Simulation summary

DFT-r2SCAN gives Ga3Ge in Pm-3m, No. 221 a plasma frequency of 11.62 eV, a rms Fermi velocity of 15.2 ×10⁵ m/s and a resistivity times mean free path of 5.87 ×10⁻¹⁶ Ω m².
r²SCAN+rVV10 predicts that Cu2ZnMnTe4 in I-42m, No. 121 has a site moments (Cu) of -0.19 μB, a site moments (Mn) of 4.05 μB and a site moments (Te) of -0.11 μB.
DFT-r2SCAN predicts that TaNi3Pt4 in I4/mmm, No. 139 has a bulk modulus of 238 GPa.
r²SCAN+rVV10 predicts that the rhombohedral PtTe(0001)/rhombohedral yttrium oxyfluoride (0001) interface has a shortest distance across of 3.40 Å and an interface dipole of -0.21 eV.
r²SCAN+rVV10 predicts that Tl3Bi3PaTe8 in R-3m, No. 166 has a computed least direct gap of 0.44 eV and a computed band gap with spin-orbit coupling of 0.00 eV.
r²SCAN+U+rVV10 shifted to the HSE06 gap predicts that CsCuCo2Cl8 in R-3 has a refractive index at long wavelengths of 2.46, an electronic permittivity of 6.04, a refractive index at 589 nm of 1.61, a birefringence at long wavelengths of 0.069, a birefringence at 589 nm of 0.429 and an onset of direct absorption at 1 per μm of 1.10 eV.
r²SCAN+rVV10 gives P63/mcm Hf5Si3(0001) on I4/mmm WSi2(110) a work of separation of 3.49 J/m², a shortest distance across of 2.32 Å and a contact potential of -1.19 eV.
DFT-r2SCAN gives AgMnS2 in C2/m a field gradient Vzz (S) of 3.11 ×10²¹ V/m², a field gradient's asymmetry (S) of 0.02, a quadrupole coupling size (S) of 5.23 MHz and a highest NQR line (S) of 2.61 MHz.